{"formula": "Ag3InF7", "sg": "Cm", "xc": "HSE06", "computed E_g [eV]": 0.47}
{"formula": "trigonal ZnNbF6", "sg": "No. 149", "xc": "HSE06", "computed E_g [eV]": 2.35}